* NaOSbSr2 [P4/mmm]: r2SCAN+rVV10 mass density 4.59 g/cm^3, formation energy with respect to competing phases 13 meV/atom, cohesion energy 3.95 eV per atom
* Sc6NiSb2 (scandium nickel antimonide) [P-62m]: DFT-r2SCAN B0 79 GPa
* Cd2SSn4Te5 [Cmmm]: DFT-HSE06 density of electronic states g(E) within roughly 0.4 eV on either side of the Fermi level 0.112 states/eV per atom
* F10SbTa [P-1]: r2SCAN+rVV10 root mean square displacement (RMSD) of Ta along the crystallographic a axis at 298 K 0.109 Å, square root of the b-axis mean-square displacement of Ta at 298 K 0.113 Å, u_rms,∥c(Ta, 298 K) 0.121 Å, root mean square displacement (RMSD) of Sb along the crystallographic a axis at 298 K 0.111 Å, square root of the b-axis mean-square displacement of Sb at 298 K 0.108 Å, u_rms,∥c(Sb, 298 K) 0.117 Å
* Tl2SrPuCl8 (thallium strontium plutonium chloride) [P-1]: r2SCAN+U local magnetic moment on Pu 3.87 μ_B
* LaInF6 (lanthanum indium fluoride) [Fm-3m]: DFT-HSE06 wavenumber of the lowest-lying optical phonon at the Brillouin zone centre (negative if imaginary) 26.73 cm^-1
* intermetallic Ti6CoCu5 (001) surface [C2/m], 12.6 Å film: EAM (force field) surface energy σ 1.57 J m-2
* C34H18O20Sr5 [P-1], (001) surface, ending in 2 H over half a plane of H, 2 C and 2 C, from the bulk band edges: r2SCAN+rVV10 surface ionization potential (IP) 5.78 eV
* AlGaSe3TeZn [P1]: r2SCAN + spin-orbit coupling valence-band spin-orbit splitting ΔSO 0.51 eV, spin splitting of the valence band 0.00 meV, linear-in-k valence-band spin-splitting parameter 0.08 eV Å, conduction-band spin splitting Δc 0.00 meV, conduction-band spin-splitting coefficient α 0.14 eV Å
* Hf2ZnN (hafnium zinc nitride) [R-3m], (11-20)-oriented surface, 6.4 Å film: r2SCAN+SOC (remark: doubtful: it includes the strain energy of another functional's geometry) surface energy σ 2.14 J m-2
* intermetallic Nb2WMo8 [C2/m]: r2SCAN+SOC density of electronic states g(E) within roughly 0.4 eV on either side of the Fermi level 0.494 states/eV per atom
* hexagonal SeZn, selenium interstitial: r2SCAN with HSE06 band edges number of unpaired electrons (q = +1) 1, number of unpaired electrons (q = 0) 0.00
* ClSbTe [P3m1], two-dimensional structure, 3 layers: rVV10 cleavage energy Ecl 0.55 J m-2
* R-3c FeBO3(0001) on Fm-3m Na2Se(111): r2SCAN+rVV10 ideal work of separation 0.613 J m-2, shortest nearest-neighbor distance across the interface 2.32 Å, interfacial dipole 2.23 eV
* Bi6O12Te [R-3], at 300 K: r2SCAN+rVV10 lattice thermal conductivity 2.4 W/(m·K), κL (isotopically pure) 2.4 W/(m·K), lattice thermal conductivity at a grain size of 100 nm 1.9 W/(m·K), lattice heat diffusivity 1.1 mm²/s, volumetric specific heat at constant volume 2.26 MJ/(m³ K), heat-capacity-weighted anharmonic phonon linewidth as a percentage of frequency 3.6
* Ag2HgSSe3Si [Cm], mobile electrons: r2SCAN + spin-orbit coupling (remark: The undoped crystal's own electrons and holes change the coefficient by 10 μV/K or more up to 10¹⁸ per cm³ at 900 K, and the second set's often at heavier doping and lower temperature too. Those values hang on the gap, and on giving electrons and holes the same relaxation time. r2SCAN usually makes a gap too narrow. HSE06 gives these bands a gap of 1.21 eV) peak τ-scaled power factor σS²/τ at room temperature 5.6 ×10¹⁰ W/(m K² s), peak τ-scaled power factor σS²/τ at 600 K 17 ×10¹⁰ W/(m K² s), peak τ-scaled power factor σS²/τ at 900 K 30 ×10¹⁰ W/(m K² s)